Simulation summary

r2SCAN+U run on trigonal CsFe₃(SeO₃)₂F₆ in P3̄m1, trigonal finished: n(Cs 5p) per atom summed over filled states = 6.0, occupied Cs 5p band centre relative to the VBM = -5.34 eV, n(Fe 3d) per atom summed over filled states = 5.6, occupied Fe 3d band centre relative to the VBM = -5.83 eV, n(Se 4p) per atom summed over filled states = 2.1, occupied Se 4p band centre relative to the VBM = -4.39 eV
r2SCAN+rVV10 run on triclinic IrTe₇Br₇ in P1̄, triclinic finished: n(Ir 5d) per atom summed over filled states = 8.1, occupied Ir 5d band centre relative to the VBM = -2.59 eV, n(Te 5s) per atom summed over filled states = 1.9, occupied Te 5s band centre relative to the VBM = -11.11 eV, n(Te 5p) per atom summed over filled states = 3.7, occupied Te 5p band centre relative to the VBM = -3.32 eV
r2SCAN meta-GGA run on BaSc2Pd9 in R-3m finished: n(Ba 5p) per atom summed over filled states = 5.9, occupied Ba 5p band center relative to the Fermi level = -12.95 eV, n(Sc 3d) per atom summed over filled states = 1.6, occupied Sc 3d band center relative to the Fermi level = -2.51 eV, n(Pd 4d) per atom summed over filled states = 9.4, occupied Pd 4d band center relative to the Fermi level = -2.78 eV
r2SCAN+U run on triclinic Ba₂CoF₆ in P1̄, triclinic finished: n(Ba 5p) per atom summed over filled states = 5.9, occupied Ba 5p band centre relative to the VBM = -10.45 eV, n(Co 3d) per atom summed over filled states = 7.2, occupied Co 3d band centre relative to the VBM = -2.19 eV, n(F 2p) per atom summed over filled states = 5.8, occupied F 2p band centre relative to the VBM = -3.30 eV
r2SCAN+rVV10 run on monoclinic Ba₆Bi₂PTe in P2₁/c, monoclinic finished: n(Ba 5p) per atom summed over filled states = 6.0, occupied Ba 5p band center relative to the Fermi level = -14.53 eV, n(Bi 6s) per atom summed over filled states = 1.9, occupied Bi 6s band center relative to the Fermi level = -10.37 eV, n(Bi 6p) per atom summed over filled states = 4.9, occupied Bi 6p band center relative to the Fermi level = -1.83 eV
r2SCAN meta-GGA run on La2Ag2Ga in C2/m finished: n(La 5d) per atom summed over filled states = 2.2, occupied La 5d band center relative to the Fermi level = -1.72 eV, n(La 4f) per atom summed over filled states = 0.1, occupied La 4f band center relative to the Fermi level = -1.39 eV, n(Ag 4d) per atom summed over filled states = 9.7, occupied Ag 4d band center relative to the Fermi level = -5.13 eV
r2SCAN meta-GGA run on Mo3B in Cmcm finished: n(Mo 4d) per atom summed over filled states = 5.1, occupied Mo 4d band center relative to the Fermi level = -2.85 eV, n(B 2p) per atom summed over filled states = 2.5, occupied B 2p band center relative to the Fermi level = -3.83 eV
r2SCAN meta-GGA run on monoclinic La₂Ni₂Zn₃Al in Cm, monoclinic finished: n(Zn 3d) per atom summed over filled states = 9.9, occupied Zn 3d band center relative to the Fermi level = -7.34 eV, n(Al 3p) per atom summed over filled states = 2.5, occupied Al 3p band center relative to the Fermi level = -2.62 eV
r2SCAN+rVV10 run on monoclinic Ag₅PdTe₆ in C2/m, monoclinic finished: n(Te 5p) per atom summed over filled states = 4.5, occupied Te 5p band center relative to the Fermi level = -3.02 eV
r2SCAN meta-GGA run on orthorhombic Sc₃BBi in Cmmm, orthorhombic finished: n(Bi 6p) per atom summed over filled states = 3.9, occupied Bi 6p band center relative to the Fermi level = -3.13 eV
r2SCAN meta-GGA run on monoclinic MnPu₂N₂Te₂ in C2/m, monoclinic finished: n(Mn 3d) per atom summed over filled states = 5.3, occupied Mn 3d band center relative to the Fermi level = -3.44 eV, n(Pu 6d) per atom summed over filled states = 2.0, occupied Pu 6d band center relative to the Fermi level = -3.85 eV, n(Pu 5f) per atom summed over filled states = 5.1, occupied Pu 5f band center relative to the Fermi level = -1.38 eV
r2SCAN+rVV10 run on rhombohedral Cs₄CdBi₂ in R3̄m, rhombohedral finished: n(Bi 6p) per atom summed over filled states = 4.6, occupied Bi 6p band centre relative to the VBM = -0.66 eV
r2SCAN meta-GGA run on tetragonal Hf₂Pt₉Sn in P4/mmm, tetragonal finished: n(Sn 5p) per atom summed over filled states = 2.5, occupied Sn 5p band center relative to the Fermi level = -5.35 eV
r2SCAN+rVV10 run on monoclinic Rb₆BrCl₂F₃ in C2/m, monoclinic finished: n(F 2p) per atom summed over filled states = 5.9, occupied F 2p band centre relative to the VBM = -1.62 eV
r2SCAN+rVV10 run on monoclinic CaGeBr₄ in C2/m, monoclinic finished: n(Ge 4s) per atom summed over filled states = 2.0, occupied Ge 4s band centre relative to the VBM = -6.05 eV, n(Ge 4p) per atom summed over filled states = 1.6, n(Br 4p) per atom summed over filled states = 5.5, occupied Br 4p band centre relative to the VBM = -2.16 eV
r2SCAN meta-GGA run on monoclinic Sr₈Ca₂La in C2/m, monoclinic finished: n(La 5d) per atom summed over filled states = 2.9, occupied La 5d band center relative to the Fermi level = -0.61 eV, n(La 4f) per atom summed over filled states = 0.030
r2SCAN+rVV10 run on triclinic C₂₈H₃₄CdN₆O₁₀ in P1̄, triclinic finished: n(N 2p) per atom summed over filled states = 3.7, occupied N 2p band centre relative to the VBM = -4.33 eV, n(H 1s) per atom summed over filled states = 0.6, occupied H 1s band centre relative to the VBM = -5.51 eV, n(Cd 4d) per atom summed over filled states = 10, occupied Cd 4d band centre relative to the VBM = -5.81 eV
r2SCAN meta-GGA run on orthorhombic ScZr₂Fe₄Ge₄ in Immm, orthorhombic finished: n(Ge 4s) per atom summed over filled states = 1.4, occupied Ge 4s band center relative to the Fermi level = -9.49 eV, n(Ge 4p) per atom summed over filled states = 3.2, occupied Ge 4p band center relative to the Fermi level = -3.51 eV
r2SCAN+rVV10 run on monoclinic RbCuIrBr₆ in C2, monoclinic finished: n(Rb 4p) per atom summed over filled states = 6.0, occupied Rb 4p band centre relative to the VBM = -10.45 eV, n(Cu 3d) per atom summed over filled states = 9.5, occupied Cu 3d band centre relative to the VBM = -2.32 eV, n(Ir 5d) per atom summed over filled states = 7.6, occupied Ir 5d band centre relative to the VBM = -2.33 eV
r2SCAN meta-GGA run on orthorhombic lithium monouranate in Pnma, orthorhombic finished: n(U 6d) per atom summed over filled states = 1.7, occupied U 6d band centre relative to the VBM = -3.22 eV, n(U 5f) per atom summed over filled states = 2.5, occupied U 5f band centre relative to the VBM = -1.76 eV, n(O 2p) per atom summed over filled states = 4.7, occupied O 2p band centre relative to the VBM = -2.06 eV
r2SCAN meta-GGA run on RbCr(SeO4)2 in P-3 finished: n(Rb 4p) per atom summed over filled states = 6.0, occupied Rb 4p band centre relative to the VBM = -8.87 eV, n(Cr 3d) per atom summed over filled states = 4.0, occupied Cr 3d band centre relative to the VBM = -1.98 eV, n(Se 4p) per atom summed over filled states = 1.4, occupied Se 4p band centre relative to the VBM = -6.48 eV
r2SCAN meta-GGA run on tetragonal Sc₂InGa₂ in P4/mbm, tetragonal finished: n(Sc 3d) per atom summed over filled states = 1.8, occupied Sc 3d band center relative to the Fermi level = -1.56 eV, n(In 5s) per atom summed over filled states = 1.0, occupied In 5s band center relative to the Fermi level = -6.38 eV, n(In 5p) per atom summed over filled states = 2.3, occupied In 5p band center relative to the Fermi level = -3.14 eV
r2SCAN+U run on monoclinic Cu₅Mg₄Te₃O₁₈ in C2/c, monoclinic finished: n(O 2p) per atom summed over filled states = 5.2, occupied O 2p band centre relative to the VBM = -3.18 eV
r2SCAN meta-GGA run on monoclinic Fe₄RhPd₅ in C2/m, monoclinic finished: n(Fe 3d) per atom summed over filled states = 6.5, occupied Fe 3d band center relative to the Fermi level = -3.54 eV, n(Rh 4d) per atom summed over filled states = 8.4, occupied Rh 4d band center relative to the Fermi level = -2.59 eV, n(Pd 4d) per atom summed over filled states = 9.3, occupied Pd 4d band center relative to the Fermi level = -3.36 eV